Compound & Symmetry & Case & Theory & Remark & Result \\
\hline
I-Cu2WS4 & I-42m & Cu vacancy & r²SCAN+rVV10 with HSE06 band edges & - & (0/-1) level relative to the valence band maximum 0.20 eV; (0/-1) level's depth below the conduction band minimum 2.13 eV \\
Mg6CdZnO8 & P4/mmm & Li on Cd's site & DFT-HSE06 & - & (0/-1) level relative to the valence band maximum 0.04 eV; (0/-1) level's depth below the conduction band minimum 2.92 eV \\
BaMgTe₂O₇ & Ama2 & nitrogen incorporated on the oxygen sublattice, site 4b at 0.25 0.49 0.96 & DD-RSH-CAM & - & (+3/+2) level relative to the valence band maximum 1.92 eV; (+3/+2) level's depth below the conduction band minimum 3.38 eV; (+2/+1) level relative to the valence band maximum 2.04 eV; (+2/+1) level's depth below the conduction band minimum 3.26 eV; (+1/0) level relative to the valence band maximum 2.43 eV; (+1/0) level's depth below the conduction band minimum 2.87 eV \\
Zn₃BeSe₄ & P4̄3m & zinc interstitial & DFT-HSE06 & further charges may be stable & (+2/0) level relative to the valence band maximum 2.06 eV; (+2/0) level's depth below the conduction band minimum 0.92 eV \\